Computed values

r2SCAN predicts that MoIrSi in Pnma has a formation enthalpy of -0.54 eV/atom.

r2SCAN predicts that Pt9 Sn2 Y1 in #123 has a formation enthalpy of -0.61 eV/atom.